BiScSe₃ in P2₁/m, monoclinic by GW (G0W0 from r2SCAN) → theoretical electronic band gap 1.8 eV
Sr₂BiInO₆ in Pn3̄, cubic by r2SCAN + SOC → valence-band spin splitting Δ_v 0.00 meV, VB spin-splitting coefficient α 0.00 eV Å, energy separation of the spin-split conduction bands 0.00 meV, conduction-band spin-splitting coefficient α 0.00 eV Å